Computed values

* TlCuTiSe3 (P21/m): HSE06 hybrid DFT volume of the unit cell (Z = 2) 279.6 Å³
* Ba<sub>2</sub>ZnN<sub>2</sub> (I4/mmm): DFT-LDA volume of the unit cell 211.9 Å³, number of formula units Z 2, volume per atom 21.19 Å³
* V<sub>3</sub>SbRh<sub>12</sub> (Im-3m): PET-MAD-S 1.6 (machine-learned potential) volume of the unit cell (Z = 2) 442.9 Å³
* SrGa<sub>4</sub>Ge<sub>3</sub> (P4/mmm): MACE-MPA-0 (machine-learned potential) (remark: doubtful: it relaxed to a cell whose proportions differ from the given one's by over 8%) volume of the unit cell 184.3 Å³, number of atoms in the cell 8, volume per atom 23.03 Å³
* Sc<sub>2</sub>SbS (C2/m): HSE06 hybrid DFT volume of the unit cell (Z = 2) 168.5 Å³
* Ta<sub>2</sub>MoN<sub>3</sub> (R32): HSE12s volume of the unit cell (hexagonal axes) 186.2 Å³, number of atoms in the cell 18
* BaZrF6 (Cmme): r2SCAN meta-GGA volume of the unit cell 480.0 Å³, number of atoms in the cell 32
* Ag<sub>4</sub>Al (Cmmm): r2SCAN+D4+SOC volume of the unit cell (Z = 2) 180.4 Å³